Calculated properties

* Ca2AgBiS4 in Fmm2, Bi vacancy, in the growth that favours it most: r²SCAN with HSE06 band edges charge-state +1 formation energy (EF at the VB maximum) 1.37 eV, charge-state -2 formation energy (EF at the VB maximum) 1.78 eV, charge-state -3 formation energy (EF at the VB maximum) 2.09 eV